Computed values

Crystal  Case  Method  Binding energy of one added H atom [eV]  Volume that one added H atom takes up [Å³]  Change of the cell's net moment with one H atom added [μB]
tetragonal MoB  interstitial H atom  DFT-r2SCAN  -1.33  2.7  0.00